First-principles data

According to r²SCAN, Zn₄AuPtLa₂ in Amm2 (remark: metallic, and in good metals electrons carry most of the heat) has a Wiedemann–Franz electronic thermal conductivity at 300 K of 15 W/(m·K), a bulk-to-shear modulus ratio of 3.11, a speed of longitudinal sound waves of 3.55 km s⁻¹, a speed of sound (transverse waves) of 1.68 km s⁻¹, an average sound speed v_avg of 1.89 km s⁻¹, a θ_Debye of 207 K and a minimum phonon thermal conductivity of 0.52 W/(m·K).

According to r²SCAN, CaB4 in P4/mbm (remark: metallic, and in good metals electrons carry most of the heat) has a Wiedemann–Franz electronic thermal conductivity at 300 K of 29 W/(m·K), a bulk-to-shear modulus ratio of 1.22, a speed of longitudinal sound waves of 10.8 km s⁻¹, a speed of sound (transverse waves) of 6.78 km s⁻¹, an average sound speed v_avg of 7.47 km s⁻¹, a θ_Debye of 1017 K and a minimum phonon thermal conductivity of 2.8 W/(m·K).

At the r²SCAN level, r-Al₂Ti (remark: metallic, and in good metals electrons carry most of the heat) shows a Wiedemann–Franz electronic thermal conductivity at 300 K of 43 W/(m·K), a bulk-to-shear modulus ratio of 1.31, a speed of longitudinal sound waves of 8.14 km s⁻¹, a speed of sound (transverse waves) of 5.01 km s⁻¹, an average sound speed v_avg of 5.53 km s⁻¹, a θ_Debye of 657 K and a minimum phonon thermal conductivity of 1.6 W/(m·K).

According to r²SCAN, Hf2Te in C2/m (at 300 K) (remark: metallic, and in good metals electrons carry most of the heat; the lattice part leaves out scattering by electrons, so may be too high) has a Wiedemann–Franz electronic thermal conductivity at 300 K of 6.3 W/(m·K), a κph of 3.2 W/(m·K), a lattice thermal conductivity without isotope scattering of 3.3 W/(m·K), a κ_lat (grain size 100 nm) of 2.2 W/(m·K), a lattice thermal diffusivity (D_lat) of 1.9 mm²/s, a CV of 1.67 MJ/(m³ K) and a heat-capacity-weighted anharmonic phonon linewidth as a percentage of frequency of 0.74.

At the r²SCAN level, BaSr2CaPt in P4/mmm (remark: metallic, and in good metals electrons carry most of the heat) shows a Wiedemann–Franz electronic thermal conductivity at 300 K of 26 W/(m·K), a bulk-to-shear modulus ratio of 1.82, a speed of longitudinal sound waves of 3.11 km s⁻¹, a speed of sound (transverse waves) of 1.75 km s⁻¹, an average sound speed v_avg of 1.95 km s⁻¹, a θ_Debye of 166 K and a minimum phonon thermal conductivity of 0.30 W/(m·K).

According to r²SCAN, Pd₇Sr₃B₂ in R-3m (remark: metallic, and in good metals electrons carry most of the heat) has a Wiedemann–Franz electronic thermal conductivity at 300 K of 33 W/(m·K), a bulk-to-shear modulus ratio of 2.32, a speed of longitudinal sound waves of 4.39 km s⁻¹, a speed of sound (transverse waves) of 2.30 km s⁻¹, an average sound speed v_avg of 2.57 km s⁻¹, a θ_Debye of 294 K and a minimum phonon thermal conductivity of 0.74 W/(m·K).

According to r²SCAN, TiAs₂ in Pnnm (remark: metallic, and in good metals electrons carry most of the heat) has a Wiedemann–Franz electronic thermal conductivity at 300 K of 8.6 W/(m·K), a bulk-to-shear modulus ratio of 1.50, a speed of longitudinal sound waves of 5.79 km s⁻¹, a speed of sound (transverse waves) of 3.44 km s⁻¹, an average sound speed v_avg of 3.81 km s⁻¹, a θ_Debye of 440 K and a minimum phonon thermal conductivity of 1.1 W/(m·K).

At the r²SCAN level, PdSmSb₂ in P4/nmm (remark: metallic, and in good metals electrons carry most of the heat) shows a Wiedemann–Franz electronic thermal conductivity at 300 K of 14 W/(m·K), a bulk-to-shear modulus ratio of 2.31, a speed of longitudinal sound waves of 3.67 km s⁻¹, a speed of sound (transverse waves) of 1.92 km s⁻¹, an average sound speed v_avg of 2.15 km s⁻¹, a θ_Debye of 221 K and a minimum phonon thermal conductivity of 0.50 W/(m·K).